Computed values

compound; symmetry; case; theory; result
W2NbTa3C3; P3m1; ordered, space group P3m1, 25% unlike pairs; PBEsol+DMFT; electronic specific-heat coefficient γ 8.298 mJ/(mol K²)
NbYGe; P4/nmm; -; PBEsol+DMFT; electronic specific-heat coefficient γ 12.363 mJ/(mol K²)
BiPd4Sr; F-43m; -; r²SCAN; "hull distance 107 meV atom⁻¹; cohesive energy Ec 3.80 eV per atom; electronic density of states at the Fermi level N(EF) 0.95 per eV per atom; γ_band 13.44 mJ/(mol K²); D_calc 10.27 g/cm³; formation enthalpy with spin-orbit coupling -0.370 eV per atom"
Pt2RuNbTa2; Pmma; -; r²SCAN; "hull distance 109 meV atom⁻¹; cohesive energy Ec 7.17 eV per atom; electronic density of states at the Fermi level N(EF) 0.68 per eV per atom; γ_band 9.66 mJ/(mol K²); D_calc 16.21 g/cm³; formation enthalpy with spin-orbit coupling -0.508 eV per atom"